formula, symmetry, case, method, result
ZnGa2SiN4, I-42m, "temperature: 300, grain: 20", DFT-r2SCAN, lattice contribution to the c-axis thermal conductivity at 300 K from Boltzmann transport theory at the r2SCAN level 73.78 W/m-K
Ba5Ga2Bi, I4/mcm, -, DFT-r2SCAN, "6s orbital population per Bi atom (occupied states) 1.9; bismuth 6s band centre (filled states only, Fermi level at zero) -10.45 eV; 6p orbital population per Bi atom (occupied states) 4.9; bismuth 6p band centre (filled states only, Fermi level at zero) -2.03 eV"